Calculated properties

r²SCAN predicts that Y5In3 (I4/mcm) has an yttrium 4d occupation number per atom of 1.9, a DOS-weighted average of E − EF over occupied Y 4d states of -1.38 eV, an indium 5s occupation number per atom of 1.2, a DOS-weighted average of E − EF over occupied In 5s states of -5.54 eV, an indium 5p occupation number per atom of 2.6 and a DOS-weighted average of E − EF over occupied In 5p states of -1.49 eV. r²SCAN+U gives Fe₃VSb₂(PO₄)₆ (P1) an average Bader volume per Fe atom of 7.7 Å^3, an average Bader volume per V atom of 8.0 Å^3, an average Bader volume per Sb atom of 20.3 Å^3, an average Bader volume per P atom of 2.8 Å^3 and an average Bader volume per O atom of 15.7 Å^3. r²SCAN predicts that ScNiRhSi₃ (I4/mmm) has a L* (CIELAB colour) of 75, a CIE 1976 a* coordinate of 2, a yellowness (b*) of 3 and a chroma in the CIE L*a*b* colour space of 4. DFT-LDA predicts that KRb3SeTe (R3m) (remark: doubtful) has a directionally averaged hole effective mass (harmonic mean) of 2.190 mₑ. PET-OMAD-S (machine-learned potential) gives ordered Ga₀.₂₅In₀.₇₅N (Pmn2₁) a formation enthalpy of -0.15 eV/atom. optB88-vdW gives CrPt₄ (I4/m) (remark: not the ground state) a density of states within about 0.2 eV of the Fermi energy of 1.382 states/eV per atom, a degree of spin polarisation around EF of 12.33 % and a largest on-site spin moment of 1.894 μB. r²SCAN+rVV10 predicts that Ta2WSeS5 (Cm) has a bandwidth of hyperbolic dispersion of 0.48 eV and an absorptive part ε2 of the interband dielectric function averaged from 800 to 2500 nm of 3.4. PBEsol+DMFT gives Hf₃Fe₂Cu (P4/mmm) a largest lasting magnetic moment of any d shell in the paramagnetic regime of 0.220 μB and a largest instantaneous d-shell magnetic moment of 1.674 μB.